r2SCAN meta-GGA gives V<sub>6</sub>CoRh (Pm-3, No. 200) a heat of formation of -0.3 eV per atom. r²SCAN+rVV10 predicts that VW<sub>2</sub>Se<sub>4</sub>S<sub>2</sub> (P3m1, No. 156) has a volume of 20 Å3/atom. r2SCAN meta-GGA gives LaNi<sub>3</sub>PdB (P6/mmm, No. 191) a density of states at the Fermi level of 0.42 per eV per atom. HSE06 + spin-orbit coupling gives HgBeTe2 (I-42d) a S (undoped, τ ∝ 1/DOS, 900 K) of 119 uV/K. r2SCAN meta-GGA gives CaMnIn5 (P4/mmm) a Mn–In nearest-neighbor distance of 2.83 Å, a nearest-neighbour In–In distance of 3.09 Å and a Ca–In nearest-neighbor distance of 3.27 Å. r2SCAN meta-GGA predicts that CuAg5 (C2/m) has a volume of 16 Å3/atom. HSE06 hybrid DFT gives Ruddlesden-Popper barium orthostannate (I4/mmm, No. 139) (+4.5% uniaxial strain parallel to [100]) a theoretical band gap E<sub>g</sub> of 4.2 eV. r2SCAN meta-GGA predicts that Nb2RhPt (P4/mmm) (remark: metallic, and in good metals electrons carry most of the heat) has a K/μ of 2.38, a longitudinal sound velocity v<sub>L</sub> of 5.48 km s⁻¹, a S-wave velocity V<sub>S</sub> of 2.85 km s⁻¹, an average sound velocity of 3.18 km s⁻¹, a Debye temperature θ<sub>D</sub> of 377 K and a minimal lattice thermal conductivity (k<sub>min</sub>) of 0.98 W/(m K).